Calculated properties

[PBEsol] In3NAs2 (P3m1), at a pressure of 4 GPa: density of states within about 0.4 eV of the Fermi level = 0.130 states/eV per atom
[r²SCAN] Rb2Ni3Se4 (Fddd): mean Bader charge (Rb) = 0.81 e, mean Bader charge (Ni) = 0.33 e, mean Bader charge (Se) = -0.65 e
[r²SCAN] Y2RhGa (P21/m): width of hyperbolic range = 0.00 eV, mean interband ε2 from 800 to 2500 nm = 37
[HSEsol, of the electrons alone, at long wavelengths] ZnBeSe2 (I-42d): birefringence = 0.028, refractive index = 2.433
[r2SCAN+rVV10] Ga4SnSb2Se (I-42m), at T = 600 K: lattice thermal conductivity = 4.9 W/(m K), isotopically pure lattice thermal conductivity = 4.9 W/(m K), lattice thermal conductivity in 100 nm grains = 2.8 W/(m K), lattice thermal diffusivity = 3.3 mm²/s, isochoric heat capacity = 1.49 MJ/(m³ K), heat capacity weighted anharmonic linewidth percent of frequency = 2.0
[r²SCAN] Ta2Mo2C3 (C2/m): mean on site force constant (Ta) = 278 N/m, mean on site force constant (Mo) = 256 N/m, mean on site force constant (C) = 282 N/m
[SevenNet-0 (machine-learned potential)] Sr2LuPO6 (Fm-3m): volume = 12.1 Å³ per atom
[r²SCAN] InGaF4(001) surface (Pnma): surface energy = 0.18 J/m²
[r²SCAN] Co7Zn (Fm-3m): unscreened plasma energy of free electrons = 5.11 eV, lowest plasmon = 11.84 eV, plasmonic quality −ε1/ε2 at 633 nm = 0.66, sunlight absorbed by an opaque piece = 29 %, daylight through a 10 nm film = 25 %, mean interband ε2 from 800 to 2500 nm = 57
[r²SCAN] Ca4YO(BO3)3 (Cm): strongest infrared line = 1259 cm-1, strongest infrared line's intensity = 3151 km/mol, total infrared intensity = 13443 km/mol, highest polar longitudinal frequency = 1364 cm-1
[r²SCAN] LaY5Mg4 (P4/mmm): volume = 29.4 Å³ per atom
[r2SCAN+rVV10] PuTeO5 (Pbcm): energy above hull = 42 meV/atom, cohesive energy = 5.01 eV/atom, density = 7.21 g/cm³, formation energy with spin-orbit coupling = -2.129 eV/atom
[r2SCAN+rVV10] Ag2PS5 (Cm): states at the Fermi level = 0.33 per eV per atom
[r2SCAN with spin–orbit coupling] Ba2CaSi4B2O14 (I-42m), holes (remark: The holes are so heavy that they may hop rather than move in bands, which the calculation assumes): Seebeck coefficient at 900 K (doping 1e+18 per cm³) = 868 μV/K, Seebeck coefficient at 900 K (doping 1e+19 per cm³) = 669 μV/K, Seebeck coefficient at 900 K (doping 1e+20 per cm³) = 471 μV/K, Seebeck coefficient at 900 K (doping 1e+21 per cm³) = 269 μV/K
[HSE06 with spin–orbit coupling] Ca3AsN (Pnma), electrons in the conduction band: highest power factor over relaxation time (300 K) = 5.8 ×10¹⁰ W/(m K² s), highest power factor over relaxation time (600 K) = 16 ×10¹⁰ W/(m K² s), highest power factor over relaxation time (900 K) = 27 ×10¹⁰ W/(m K² s)
[HSE06] ScAsS3 (Pnma), S_As center (remark: further charges may be stable): transition level above valence band (+1/-1) = 0.64 eV, transition level below conduction band (+1/-1) = 0.95 eV
[r2SCAN with HSE06 band edges] Y on AlGaN2(10-10) (remark: this method failed its lab check): electron barrier = 1.16 eV, hole barrier = 3.02 eV
[r2SCAN+rVV10] Ba8RhAs3Br4 (R-3m): electron mass (in the ab plane) = 1.3 m_e, electron mass (along c) = 1.0 m_e
[r²SCAN] Ca2Ni3IrGa4 (P-4m2): interband ε2 (3 eV) = 8.1, interband ε2 (5 eV) = 5.4
[r2SCAN+U] double perovskite Ba2MnWO6: field gradient Vzz (Ba) = 0.00 ×10²¹ V/m², field gradient Vzz (Mn) = -0.007 ×10²¹ V/m², field gradient's asymmetry (Mn) = 0.00, quadrupole coupling size (Mn) = 0.056 MHz, highest NQR line (Mn) = 0.017 MHz, field gradient Vzz (W) = -0.036 ×10²¹ V/m²
[SCAN+rVV10] C5N4 (R3c), +2.25% shear strain between [1-100] and [11-20] (remark: doubtful): hole mass (harmonic mean over directions) = 3.124 m_e
[r²SCAN] Rh2SnAs (P21/c): shear modulus = 71 GPa, Young's modulus = 185 GPa
[r2SCAN+rVV10] Tl3S2 (P21): formation energy = -0.34 eV per atom
[HSE06] half-Heusler TiPdSn (F-43m): theoretical band gap = 0.76 eV
[HSE06] Al4ZrTiO10 (Amm2): theoretical band gap = 4.87 eV
[PBEsol+DMFT] Rh3NiGa2 (P-3m1), -3% uniaxial strain parallel to [1-100]: largest lasting moment of a d shell in the paramagnet = 0.566 μB, largest instantaneous moment of a d shell = 1.187 μB, mass enhancement of the quasiparticles = 1.827
[r²SCAN] LaNiPdSb2 (P4/nmm): colour CIELAB (L*) = 74, colour CIELAB (a*) = 2, colour CIELAB (b*) = 2, colour CIELAB (C*) = 3
[PBEsol] TiBi2FeO6 (R-3), +3% biaxial strain in the (0001) plane: largest spin moment on one atom = 3.576 μB, energy relative to the unstrained cell = 17.14 meV/atom, mean in-plane stress, positive in tension = 7.986 GPa
[HSE06] KPdAlF6 (P312): theoretical least direct gap = 4.27 eV
[r²SCAN] Li3Zn2Sn4 (P63/mmc): bulk modulus = 46 GPa
[HSE06] VPd6In (P4/mmm), at a pressure of 5 GPa: theoretical band gap = 0.00 eV
[r2SCAN+rVV10] hexagonal Nb2AlC(0001) on top of TiSi2(010) [Cmcm]: work of separation = 4.70 J/m², shortest distance across = 2.56 Å, contact potential = -0.48 eV